First-principles data

Task: estimate the r2SCAN+rVV10 result for Re3Te4Cl (space group P-1, triclinic).
Answer: net magnetic moment 0.00 μB per atom

Task: estimate the r2SCAN+U result for FeGa2O7P (space group Cm, monoclinic).
Answer: formation energy -2.19 eV per atom

Q: What does G₀W₀@r2SCAN, before the exciton give for Ca2WPN5 (space group P2)?
A: The calculated band gap by G0W0, before the exciton is 3.48 eV.

Q: What does r2SCAN give for BiRhCa (space group I4/mmm, tetragonal) (nonmagnetic calculation)?
A: The formation energy is -0.65 eV per atom.

Task: estimate the LDA result for Hg2Ir (space group P4/mmm, tetragonal).
Answer: lowest optical phonon at the zone centre (negative if imaginary) 70.31 cm⁻¹

Q: What does r2SCAN+rVV10 give for BiLiF4 (space group I41/a, tetragonal)?
A: The formation energy is -2.84 eV per atom.

Task: estimate the r2SCAN result for CsAu3 (space group R-3).
Answer: share of sunlight that a flat surface absorbs 51 %, plasmonic quality −ε1/ε2 at 555 nm 0.27, reflectance at 555 nm 41 %, transmittance of daylight through a film 10 nm thick 58 % and contrast of the reflectance between polarisations at 555 nm 41 points

Q: What does r2SCAN give for AuNa2 (space group I4/mcm, tetragonal)?
A: The density is 5.39 g/cm³, the energy above competing phases is -13 meV/atom, the cohesive energy is 2.14 eV/atom and the states at Fermi level is 0.29 per eV per atom.

Q: What does r2SCAN give for Ir4GeSi3 (space group Pm, monoclinic)?
A: The net magnetic moment is 0.00 μB per atom.

Q: What does HSE06 give for InAl2NAs2 (space group I-4m2) (-1% biaxial strain in the (001) plane)?
A: The calculated band gap is 0.18 eV.

Q: What does r2SCAN give for the (110) surface of B2 LuIr (space group Pm-3m)?
A: The work function is 4.05 eV.

Task: estimate the r2SCAN result for PbTlMg2 (space group Fm-3m, cubic).
Answer: energy above competing phases 77 meV/atom and states at Fermi level 0.38 per eV per atom

Task: estimate the r2SCAN+rVV10 result for Na3RhF6 (space group P21/c).
Answer: density 3.88 g/cm³, energy above competing phases -59 meV/atom and cohesive energy 4.06 eV/atom

Task: estimate the r2SCAN+rVV10 result for PClO3 (space group P21, monoclinic).
Answer: density 2.47 g/cm³, energy above competing phases 128 meV/atom and cohesive energy 4.09 eV/atom

Task: estimate the r2SCAN result for phosphorus incorporated on the nitrogen sublattice (site 2 of 3) in NbTiHfN3 (space group C2, monoclinic) (site fraction 1/15).
Answer: density of states within about 0.4 eV of the Fermi level 0.370 states/eV per atom

Q: What does r2SCAN+rVV10 give for HfSc2Se4 (space group P21/m, monoclinic) (wavelength: 633, thickness: 200)?
A: The redness a* is 2, the yellowness b* is -11, the chroma C* is 11, the share of sunlight that a flat surface absorbs is 63 %, the transmittance of daylight through a film 200 nm thick is 3 % and the width of the hyperbolic range of photon energy is 0.00 eV.

Task: estimate the r2SCAN+rVV10 result for AlMn2RbO6 (space group P-31c, trigonal).
Answer: volume 14.0 Å³ per atom

Task: estimate the HSE (33% exact exchange) defect energies in mass action result for ZnSe with 11% ZnTe, doped with 10^17.3 cm⁻³ As, grown at 800 °C with anion share 0.5 (remark: in holes, at the solubility limit).
Answer: log10 of the doping limit per cm³ 12.71

Q: What does r2SCAN+rVV10 give for NiBO3 (space group R-3)?
A: The density is 4.79 g/cm³, the energy above competing phases is 28 meV/atom and the cohesive energy is 5.78 eV/atom.

Task: estimate the PBE result for Ru3TaSi (space group Cmcm, orthorhombic).
Answer: density 11.77 g/cm³, energy above competing phases 114 meV/atom, cohesive energy 6.88 eV/atom and states at Fermi level 0.83 per eV per atom

Task: estimate the r2SCAN result for TiNbN2 (space group P-6m2, hexagonal) (remark: without LO-TO splitting).
Answer: highest zone-center phonon frequency 678 cm⁻¹

Q: What does r2SCAN give for BiI2Br (space group Imm2, orthorhombic)?
A: The electron mass in the lightest direction is 0.09 mₑ, the density-of-states mass of the electrons is 1.39 mₑ, the electrons' distance to the next band at their edge is 2.02 eV, the electrons' least distance to the next band, among the states near their edge is 1.83 eV, the hole mass in the lightest direction is 1.02 mₑ and the hole mass in the heaviest direction is 2.26 mₑ.

Q: What does r2SCAN+rVV10 give for SnPb2Sr6Se9 (space group Cm, monoclinic)?
A: The density is 5.47 g/cm³, the energy above competing phases is 18 meV/atom and the cohesive energy is 4.31 eV/atom.

Task: estimate the PBE+D3(BJ) result for a sheet of Bi2Sb2Se3Te3 (space group Pm) (2 layers).
Answer: cleavage energy 0.44 J/m²